Al2CrO5 (#15), temperature: 300 K; r²SCAN+U; κ_ph 15 W/m·K; lattice thermal conductivity κ_pure of isotopically pure material 15 W/m·K; lattice thermal conductivity at a crystallite size of 100 nm 9.7 W/m·K; phonon thermal diffusivity 5.1 mm²/s; isochoric volumetric heat capacity 3.03 MJ/(m³ K); anharmonic linewidth/frequency (heat-capacity-weighted, %) 1.2
B2Ba2CaO14Si4 (#121), temperature: 600 K; r2SCAN; κ_ph 1.5 W/m·K; lattice thermal conductivity κ_pure of isotopically pure material 1.5 W/m·K; lattice thermal conductivity at a crystallite size of 100 nm 1.4 W/m·K; phonon thermal diffusivity 0.56 mm²/s; isochoric volumetric heat capacity 2.63 MJ/(m³ K); anharmonic linewidth/frequency (heat-capacity-weighted, %) 5.7
BeK2O2 (#14), temperature: 300 K; r2SCAN; κ_ph 1.0 W/m·K; lattice thermal conductivity κ_pure of isotopically pure material 1.0 W/m·K; lattice thermal conductivity at a crystallite size of 100 nm 0.96 W/m·K; phonon thermal diffusivity 0.50 mm²/s; isochoric volumetric heat capacity 2.02 MJ/(m³ K); anharmonic linewidth/frequency (heat-capacity-weighted, %) 7.2
KCrS2 (R-3m), at 300 K; r2SCAN; κ_L along a 12 W/m·K; lattice contribution to the b-axis thermal conductivity 12 W/m·K; κ_ph ∥ c 5.4 W/m·K